Simulation summary

r²SCAN run on orthorhombic Mg8 Ru1 Sn2 (space group Immm), 99Ru Mössbauer spectrum finished: Ru isomer shift relative to Ru metal = -0.43 mm/s, eQV_zz(Ru) = -0.50 mm/s, main component V_zz of the EFG tensor at Ru = -6.41 ×10²¹ V/m², EFG asymmetry parameter η at the Ru site = 0.66
r²SCAN run on cubic Fe4 Ru1 W1 (space group F4̄3m), 99Ru Mössbauer spectrum finished: Ru isomer shift relative to Ru metal = -0.17 mm/s, eQV_zz(Ru) = 0.00 mm/s
r²SCAN run on tetragonal B2 Ru2 Y1 (space group I4/mmm), 99Ru Mössbauer spectrum finished: Ru isomer shift relative to Ru metal = -0.09 mm/s, eQV_zz(Ru) = 1.19 mm/s, main component V_zz of the EFG tensor at Ru = 15.3 ×10²¹ V/m², EFG asymmetry parameter η at the Ru site = 0.00